formula  space group  method  calculated bandgap [eV]
Rb2ZrCl6  R-3  HSE06+D3  5.0